C30H30Gd2N2O16 (P-1) by r²SCAN+rVV10 → VBM offset between the two spin channels 0.03 eV, energy of the other spin channel's band edge above the conduction band minimum 0.02 eV